First-principles data

Calculations on CrPSeS3 (C2/m) (at 300 K) with r2SCAN+rVV10 yield a median speed (heat carriers along the worst direction) of 1.5 km/s and a median lifetime (heat carriers along the worst direction) of 45 ps.

Calculations on α-MnNaO2 (temperature: 600 K) with r2SCAN+U yield a median speed (heat carriers along the best direction) of 3.7 km/s and a median lifetime (heat carriers along the best direction) of 1.4 ps.

Calculations on rosiaite-type PbSb2O6 (temperature: 600 K) with DFT-r2SCAN yield a median speed (heat carriers along the worst direction) of 1.4 km/s and a median lifetime (heat carriers along the worst direction) of 4.2 ps.

With DFT-r2SCAN, we obtain for MgTa2S4 (Imm2) (at 300 K) a median speed (heat carriers along the best direction) of 2.6 km/s and a median lifetime (heat carriers along the best direction) of 21 ps.

With DFT-r2SCAN, we obtain for SrGe3S4 (Pm, #6) (temperature: 300 K) a median speed (heat carriers along the worst direction) of 1.7 km/s and a median lifetime (heat carriers along the worst direction) of 10 ps.

With DFT-r2SCAN, we obtain for In2GeS4 (Pnma, #62) (temperature: 600 K) a median speed (heat carriers along the best direction) of 1.4 km/s and a median lifetime (heat carriers along the best direction) of 3.5 ps.

Calculations on SnB2O3F2 (P31m, #157) (temperature: 300 K) with r2SCAN+rVV10 yield a median speed (heat carriers along the worst direction) of 2.8 km/s and a median lifetime (heat carriers along the worst direction) of 32 ps.

Calculations on CuZnW2O8 (P1) (at 600 K) with DFT-r2SCAN yield a median speed (heat carriers along the best direction) of 2.2 km/s and a median lifetime (heat carriers along the best direction) of 3.2 ps.

Calculations on Mg2Te3 (C2/c, #15) (temperature: 300 K) with r2SCAN+rVV10 yield a median speed (heat carriers along the best direction) of 1.6 km/s and a median lifetime (heat carriers along the best direction) of 9.9 ps.

With r2SCAN+rVV10, we obtain for NbS2Br2 (P-1, #2) (temperature: 600 K) a median speed (heat carriers along the worst direction) of 1.2 km/s and a median lifetime (heat carriers along the worst direction) of 16 ps.

Calculations on Zn2Ca2P3 (C2/m, #12) (temperature: 300 K) with DFT-r2SCAN yield a median speed (heat carriers along the worst direction) of 2.0 km/s and a median lifetime (heat carriers along the worst direction) of 11 ps.

Calculations on MnNaP (P4/nmm, #129) (temperature: 600 K) with DFT-r2SCAN yield a median speed (heat carriers along the best direction) of 2.4 km/s and a median lifetime (heat carriers along the best direction) of 3.9 ps.